First-principles data

We ran r2SCAN+rVV10 on La2CuSnSe5 in Cmc21 and found that its ωp is 2.02 eV, its r.m.s. Fermi speed is 3.44 ×10⁵ m/s, its ρλ is 44.8 ×10⁻¹⁶ Ω m², its lowest Drude plasma frequency is 1.83 eV, its max. plasma freq. is 2.24 eV and its best-axis ρλ is 37.3 ×10⁻¹⁶ Ω m².
We ran r2SCAN+rVV10 on SrCaZnSbAs in Cmc2_1 and found that its averaged Sr self-IFC is 68 N/m, its averaged Ca self-IFC is 80 N/m, its averaged Zn self-IFC is 66 N/m, its averaged Sb self-IFC is 101 N/m and its averaged As self-IFC is 99 N/m.
We ran DFT-r2SCAN on migration of the Au interstitial in fluorite-type calcium fluoride in Fm-3m (q = +1) and found that its migration barrier in all three dimensions is 0.91 eV.
When negative charge carriers (e⁻) in SrGa2S4 (strontium thiogallate) in Cccm is calculated with r2SCAN+SOC, the thermopower S with 1e+18 carriers/cm³ at 600 K is -509 μV K⁻¹, the thermopower S with 1e+19 carriers/cm³ at 600 K is -315 μV K⁻¹, the thermopower S with 1e+20 carriers/cm³ at 600 K is -155 μV K⁻¹ and the thermopower S with 1e+21 carriers/cm³ at 600 K is -54 μV K⁻¹.
When alpha-MnMoO4-type CrVO4 in C2/m is calculated with r2SCAN+U, the phonon mean free path at 50% cumulative lattice thermal conductivity at room temperature (BTE, r2SCAN+U) is 63.3 nm and the four-phonon scattering fraction for heat-carrying modes at room temperature from the Boltzmann transport equation with r2SCAN+U is 14.1 %.
When ZrNb2Rh5 in Pbam is calculated with DFT-r2SCAN, the heat of formation is -0.55 eV atom⁻¹.
We ran DFT-r2SCAN on Na3TbEr2S6 in C2/m (remark: 4f levels left out) and found that its distance to the convex hull is 0.0 meV/atom and its mass per unit volume is 4.67 g/cm³.
When HfRhIrGa in I-4m2 is calculated with DFT-r2SCAN, the η of the EFG at Hf is 0.00, the principal EFG component Vzz at the Rh site is 2.89 ×10²¹ V/m² and the η of the EFG at Rh is 0.00.
When Li3CeCl7 in Cm is calculated with r2SCAN+rVV10 shifted to the HSE06 gap, the RI at 589 nm (15° from the c axis) is 1.99, the refractive index at 589 nm in a direction 56° from the a axis is 2.03 and the nb(589 nm) is 2.05.
When a vanadium-for-Cu substitution in Cu2Al2Se3S in C2 (growth conditions giving the lowest defect formation energy) is calculated with r2SCAN with HSE06 band edges, the formation energy in the +2 charge state with the Fermi level at the valence band maximum is 0.07 eV, the formation energy in the +1 charge state with the Fermi level at the valence band maximum is 0.36 eV, the formation energy in the 0 charge state with the Fermi level at the valence band maximum is 2.12 eV, the formation energy in the -1 charge state with the Fermi level at the valence band maximum is 4.58 eV, the formation energy in the -2 charge state with the Fermi level at the valence band maximum is 7.55 eV and the formation energy in the -3 charge state with the Fermi level at the valence band maximum is 10.21 eV.
When Sr3Pd2Al9 in Immm is calculated with DFT-r2SCAN, the product of resistivity and electron mean free path along the least favourable axis is 28.5 ×10⁻¹⁶ Ω m².
When MgHg3SeTe3 in Pmm2 is calculated with DFT-r2SCAN, the bulk elastic modulus is 41 GPa.
When Na2BrCl in Cmmm is calculated with DFT-PBEsol (remark: doubtful: the cell and its end members may not have kept one structure), the energy relative to the composition-weighted average of NaBr and NaCl in their P42/mnm forms is 1.193 meV/atom.
We ran DFT-r2SCAN on Lu6SeS12 in R-3 and found that its heat of formation is -1.71 eV atom⁻¹.
We ran DFT-r2SCAN on Ag6Zn in R-3m and found that its ⟨ε2^inter⟩ (800–2500 nm) is 8.1.
We ran r2SCAN+rVV10 on Li3LaTe3 in R-3 (at a temperature of 300 K) and found that its grain-interior phonon thermal conductivity parallel to a at 100 nm grain size is 1.5 W/m-K, its b-axis κph within one 100 nm crystallite is 1.5 W/m-K and its c-axis lattice thermal conductivity of a single 100 nm grain is 1.8 W/m-K.
We ran r2SCAN+rVV10 on tetragonal CuGaS2 (110) on top of monoclinic As2Te3 (001) and found that its W_sep is 0.269 J/m2, its closest atomic contact across the interface is 2.42 Å and its interface dipole potential is 0.536 eV.
We ran r2SCANh on Si2Se in Cmcm and found that its calculated minimum direct band gap is 0.59 eV and its mass per unit volume is 3.18 g/cm³.
When Cs2KYAs2 in Ibam is calculated with r2SCAN+rVV10, the conduction-band density-of-states effective mass is 0.47 m₀, the Nc at room temperature is 8e+18 cm^-3, the energy offset of the second conduction band from the first is 0.00 eV, the hole effective mass is 1.3 m₀, the hole DOS mass mdh is 2.4 m₀ and the effective valence band density of states (300 K) is 9.4e+19 cm^-3.
We ran DFT-HSE06 on Y2IrGe2 in C2/m and found that its cell volume per atom is 20.6 Å3/atom.
We ran DFT-r2SCAN on Zn5Ga6Al in C2/m and found that its principal EFG component Vzz at the Al site is -2.05 ×10²¹ V/m², its η of the EFG at Al is 0.05, its absolute value of the nuclear quadrupole coupling constant of aluminum is 7.26 MHz and its maximum aluminum nuclear quadrupole resonance (NQR) frequency is 2.18 MHz.
We ran DFT-PBEsol on GdNiGe2 in Cmcm and found that its plasma energy ħω_p per spin is 2.9 eV, its density of states at the Fermi level per spin is 0.23 per eV per atom, its electron-phonon coupling strength for carriers of either spin is 0.39 and its transport electron-phonon coupling constant for each spin channel is 0.39.
When Sc2PtAuGa4 in Amm2 is calculated with DFT-r2SCAN, the elastic constant C11 is 161 GPa, the elastic constant C12 is 107 GPa, the elastic constant C13 is 73.9 GPa, the elastic constant C22 is 212 GPa, the elastic constant C23 is 73.8 GPa and the elastic constant C33 is 232 GPa.
When Rh4Zn3In in R-3m is calculated with DFT-r2SCAN, the real dielectric function ε1(633 nm) is 0.68 and the imaginary dielectric function ε2(633 nm) is 16.
We ran DFT-r2SCAN on Rh2AuAl8 in C2/m and found that its elastic constant C44 is 54.0 GPa, its elastic constant C55 is 66.4 GPa, its elastic constant C66 is 45.3 GPa, its elastic constant C15 is 2.3 GPa, its elastic constant C25 is -4.9 GPa and its elastic constant C35 is -1.9 GPa.
When anatase-type tin dioxide is calculated with SevenNet-0 (machine-learned potential), the elastic-constant Debye temperature TD is 360.7 K. As measured, SnO2 (P42/mnm) has a Debye temperature of 570 K.
We ran DFT-PBEsol on SrIr2Ge2 in I4/mmm and found that its cell volume per atom is 18.7 Å3/atom.
We ran DFT-r2SCAN on Cr6US8 in R-3 and found that its abs(m_spin) on Cr (SOC) is 2.86 μ_B and its abs(m_spin) on U (SOC) is 2.50 μ_B.
We ran DFT-r2SCAN on Hf3ZrC2 in R-3m and found that its elastic constant C11 is 298 GPa, its elastic constant C12 is 70.8 GPa, its elastic constant C13 is 65.1 GPa, its elastic constant C33 is 243 GPa, its elastic constant C44 is 39.3 GPa and its elastic constant C14 is 29.7 GPa.
We ran DFT-r2SCAN on AlP (aluminum phosphide) in P4_2/mnm (-3% uniaxial deformation along [001]) and found that its calculated smallest valence-to-conduction band gap at the same k-point is 2.720 eV. When unstrained AlP (F-43m) is measured, the smallest direct gap is 3.62 eV.
We ran SCAN on Sn3Pb5 in P-43m and found that its calculated band gap is 0.00 eV.
When VAu4 in I4/m is calculated with DFT-r2SCAN, the product of resistivity and electron mean free path along the least favourable axis is 22.3 ×10⁻¹⁶ Ω m².